Crystal, Symmetry, System, Theory, Result
Hf3VPt4, "I4mm, tetragonal", -, PBEsol+DMFT, electronic heat capacity coefficient γ 25.512 mJ/(mol K²)
Sr(BH4)2, "Pbcn, orthorhombic", -, DFT-r2SCAN, isochoric heat capacity (50 K) 26 J/(mol K); isochoric heat capacity (100 K) 57 J/(mol K); isochoric heat capacity (200 K) 94 J/(mol K); isochoric heat capacity (298 K) 117 J/(mol K); isochoric heat capacity (600 K) 170 J/(mol K); isochoric heat capacity (1000 K) 214 J/(mol K)
PdNi5Te6Se2, R3m, -1% biaxial strain in the (0001) plane, PBEsol+DMFT, electronic heat capacity coefficient γ 29.05 mJ/(mol K²)
IrAuSn2, "P-3m1, trigonal", -, DFT-r2SCAN, energy above hull 4 meV/atom; cohesive energy 4.49 eV/atom; states at Fermi level 0.38 per eV per atom; unenhanced Sommerfeld coefficient 3.60 mJ/(mol K²); density 12.41 g/cm³; formation energy with spin-orbit coupling -0.214 eV/atom